Computed values

crystal, symmetry, theory, result
La₂MnCrO₆, #12, r2SCAN meta-GGA, VB1–VB2 splitting at the VBM 0.69 eV; minimum CB to CB+1 separation ΔE_min around the CBM 0.89 eV; minimum VB1–VB2 splitting over states near the VBM 0.49 eV
CaSiI₄, #11, r2SCAN+rVV10, VB1–VB2 splitting at the VBM 0.26 eV; minimum CB to CB+1 separation ΔE_min around the CBM 0.19 eV; minimum VB1–VB2 splitting over states near the VBM 0.04 eV; lightest in-plane electron effective mass 0.23 mₑ; in-plane electron effective mass anisotropy ratio (max/min) 212.8
Ba₃Mn₂Cd₄Sb₆, #164, r2SCAN+rVV10, VB1–VB2 splitting at the VBM 0.00 eV; minimum CB to CB+1 separation ΔE_min around the CBM 0.00 eV; minimum VB1–VB2 splitting over states near the VBM 0.00 eV; magnitude of the exchange splitting of the conduction band edge 0.00 eV; absolute VBM offset between spin channels 0.00 eV
CuCd₂I₅, #63, r2SCAN+rVV10, VB1–VB2 splitting at the VBM 0.00 eV; minimum CB to CB+1 separation ΔE_min around the CBM 0.12 eV; minimum VB1–VB2 splitting over states near the VBM 0.00 eV; lightest in-plane hole effective mass 0.57 mₑ; in-plane hole effective mass anisotropy (max/min) 88.2
InSCl, #59, r2SCAN+rVV10, VB1–VB2 splitting at the VBM 0.96 eV; minimum CB to CB+1 separation ΔE_min around the CBM 0.03 eV; minimum VB1–VB2 splitting over states near the VBM 0.77 eV; average in-plane hole effective mass 0.59 mₑ